Simulation summary

Within r2SCAN+rVV10 shifted to the HSE06 gap, KHI in R3m, no. 160 is found to have a refractive index at 589 nm (across c) of 1.77 and a refractive index at 589 nm (along c) of 1.78. BiAu₄SrBaCs₃ in R3m, no. 160 was studied in r2SCAN+rVV10, where its formation energy equals -0.56 eV per atom.